Calculated properties

Task: estimate the r²SCAN+rVV10 result for CuTiO2(TeO3) in P21/c.
Answer: computed least direct gap 1.46 eV

Q: What does r²SCAN give for La2NiPdC in P4/mmm?
A: The electrons per atom (filled shells, La 5d) is 2.0, the band centre from the Fermi level (filled shells, La 5d) is -2.40 eV, the electrons per atom (filled shells, La 4f) is 0.2, the band centre from the Fermi level (filled shells, La 4f) is -2.12 eV, the electrons per atom (filled shells, Ni 3d) is 8.6 and the band centre from the Fermi level (filled shells, Ni 3d) is -2.47 eV.

Q: What does r²SCAN give for monoclinic PdAgAu4 in C2/m?
A: The permittivity at 633 nm (ε1) is -9.5 and the permittivity at 633 nm (ε2) is 12.

Q: What does r²SCAN give for rhombohedral Sc4Rh2PtGa in R-3m?
A: The states at Fermi level with spin-orbit coupling is 0.46 per eV per atom.

Q: What does r²SCAN+rVV10 and r²SCAN give for rhombohedral zinc indium sulfide in R3m?
A: The elastic constant (C11) is 110 GPa, the elastic constant (C12) is 48.6 GPa, the elastic constant (C13) is 28.7 GPa, the elastic constant (C33) is 64.5 GPa, the elastic constant (C44) is 12.5 GPa and the elastic constant (C14) is -3.6 GPa.

Q: What does r²SCAN give for trigonal Li12Mg3Zr6N14 in P-3?
A: The bulk modulus is 138 GPa.

Task: estimate the HSE result for monoclinic C10H13BrO2 in P21.
Answer: computed least direct gap 4.42 eV and computed band gap with spin-orbit coupling 4.39 eV

Task: estimate the r²SCAN+rVV10 result for tetragonal La2SbO in P4/nmm.
Answer: permittivity at 633 nm (ε1) 7.6 and permittivity at 633 nm (ε2) 3.2

Q: What does r²SCAN with HSE06 band edges give for a ScPd2Ga contact to Ga2AsSb(001) (remark: this method failed its lab check)?
A: The electron barrier is -0.07 eV and the hole barrier is 0.48 eV.

Q: What does r²SCAN+rVV10 give for rhombohedral KAgBr3 in R-3c?
A: The volume is 29 Å³ per atom.

Q: What does vdW-DF-cx give for monoclinic Cs2ZnGe3S8 in P21/c (remark: it relaxed far from the starting structure)?
A: The computed least direct gap is 2.04 eV.

Task: estimate the MACE-MPA-0 (machine-learned potential) result for tetragonal Ti4Mn3Fe in I4/mmm (50% unlike-species pairs, I4/mmm ordering).
Answer: transverse speed of sound in a polycrystal 3.527 km/s and elastic Debye temperature 497.7 K

Task: estimate the r²SCAN result for Th6Mn23-type Yb6Fe23 in Fm-3m.
Answer: net magnetic moment 2.1 μB per atom

Task: estimate the r²SCAN+rVV10 and HSE06 result for orthorhombic C10H8Cl2MnN2 in Pban.
Answer: strongest infrared line 1638 cm-1, strongest infrared line's intensity 283 km/mol, total infrared intensity 1986 km/mol and highest polar longitudinal frequency 3173 cm-1

Task: estimate the r²SCAN result for hexagonal CaRh6As4 in P-6m2.
Answer: resistivity at 300 K 63 μΩ cm

Task: estimate the r²SCAN result for a Pd2Si contact to Ga2AsP(110).
Answer: interface energy 1.07 J/m²

Task: estimate the r²SCAN+U shifted to the HSE06 gap result for cubic Sr2FeTaO6 in Fm-3m.
Answer: onset of direct absorption at 10 per μm 4.41 eV, direct absorption at 589 nm 0.00 per μm and efficiency of an ideal solar cell 0.5 μm thick by direct absorption 0.4 %

Q: What does HSE06+SOC give for triclinic ScPSe4 in P-1?
A: The undoped conductivity over relaxation time (900 K) is 0.00024 ×10¹⁸ per Ω m s.

Task: estimate the HSE result for a strontium atom occupying a hafnium lattice site paired with an aluminum atom occupying a hafnium lattice site in o-hafnium oxide in Pca21 (remark: the host may rearrange around Al_Hf–Sr_Hf(-1)).
Answer: transition level above valence band (-1/-3) 1.87 eV and transition level below conduction band (-1/-3) 4.21 eV

Q: What does r²SCAN give for trigonal EuZn2As2 in P-3m1?
A: The rms displacement at 298 K (Eu, c) is 0.094 Å, the rms displacement at 298 K (Eu, perpendicular to c) is 0.091 Å, the rms displacement at 298 K (Zn, c) is 0.108 Å, the rms displacement at 298 K (Zn, perpendicular to c) is 0.104 Å, the rms displacement at 298 K (As, c) is 0.089 Å and the rms displacement at 298 K (As, perpendicular to c) is 0.085 Å.

Q: What does r²SCAN give for hexagonal MgNi2Si in P63/mmc?
A: The colour CIELAB (L*) is 81, the colour CIELAB (a*) is -4, the colour CIELAB (b*) is 15 and the colour CIELAB (C*) is 15.

Q: What does r²SCAN give for trigonal barium ruthenate in P3m1?
A: The hole mass (in the ab plane) is 9.1 m_e and the hole mass (along c) is 2.0 m_e.

Task: estimate the HSE result for Mn3Fe2W(PO4)6 in P1.
Answer: sizes of the largest moments within atomic spheres (Mn) 4.18 μB and sizes of the largest moments within atomic spheres (Fe) 4.12 μB

Q: What does r²SCAN give for monoclinic Cs3LaY2S6 in Cm?
A: The lowest optical phonon at the zone centre (negative if imaginary) is 55.74 cm⁻¹, the mean electronic relative permittivity is 4.506 and the long-wavelength refractive index (mean over directions) is 2.123.